Computed values

NbCu2Pt (P4/mmm) | DFT-r2SCAN | unit cell volume 57.64 Å³ | number of atoms in the cell 4
Ca6Y2O (Fm-3m) | PET-OMat-S (machine-learned potential) | unit cell volume (Z = 4) 1195 Å³
Hf4WMn5 (P4/mmm) | DFT-PBEsol | unit cell volume (10 atoms) 147.0 Å³ | volume per atom 14.70 Å³
CrRhPtPd (P4mm) | DFT-PBEsol | unit cell volume (4 atoms) 54.66 Å³
Cu2CdTiTe4 (I-42m) | r2SCANh | unit cell volume (Z = 2) 462.9 Å³
Li2GdScNb20O32 (P1) | DFT-r2SCAN | unit cell volume (56 atoms) 725.2 Å³
tetragonal BiOBr (P4/nmm) | optB86b-vdW | unit cell volume (6 atoms) 127.0 Å³
NaSrMoN3 (Cc) | BEEF-vdW | unit cell volume (24 atoms) 423.8 Å³
Zn2MnO3 (Pmc21) | DFT-r2SCAN | unit cell volume 293.0 Å³ | number of atoms in the cell 24
BiNbO4 (I41/amd) | DFT-HSE06 | unit cell volume 374.4 Å³ | number of atoms in the cell 24
L10 FePt | MACE-MPA-0 (machine-learned potential) | unit cell volume 28.16 Å³ | number of atoms in the cell 2 | volume per atom 14.08 Å³
SrLaMg2 (Fm-3m) | DFT-PBE | unit cell volume (Z = 4) 540.0 Å³
Ta18W12TlIn5 (Pmm2) | DFT-r2SCAN | unit cell volume (36 atoms) 676.4 Å³
TiCu (R-3m) | DFT-PBEsol | unit cell volume (hexagonal axes, 6 atoms) 82.61 Å³
Hf4GaO8 (F-43m) | DFT-r2SCAN | unit cell volume 780.0 Å³ | number of formula units Z 4
Zr4AgAl3 (I4/mmm) | PET-OMat-S (machine-learned potential) | unit cell volume (16 atoms) 311.6 Å³ | volume per atom 19.47 Å³
SrLaMg2Co (P4/mmm) | DFT-r2SCAN | unit cell volume (Z = 1) 141.6 Å³
Rb5CuO2Te (P4/mmm) | DFT-r2SCAN | unit cell volume 296.5 Å³ | number of formula units Z 1
Li2HfI6 (R-3) | r2SCAN+rVV10 | unit cell volume (hexagonal axes, 27 atoms) 918.3 Å³
W2Al3 (I4/mmm) | DFT-PBEsol | unit cell volume 152.1 Å³ | number of atoms in the cell 10
Sc4Mg3Co (P4/mmm) | DFT-r2SCAN | unit cell volume (Z = 1) 172.2 Å³ | volume per atom 21.52 Å³
ε-Cu3Sn (Pmmn) | BEEF-vdW | unit cell volume (Z = 2) 119.9 Å³ | volume per atom 14.99 Å³
ordered Na0.5Li0.5Se (P-3m1) | DFT-r2SCAN | unit cell volume 361.1 Å³ | number of atoms in the cell 16
ScSnO2 (R-3m) | DFT-r2SCAN | unit cell volume (hexagonal axes) 178.4 Å³ | number of formula units Z 3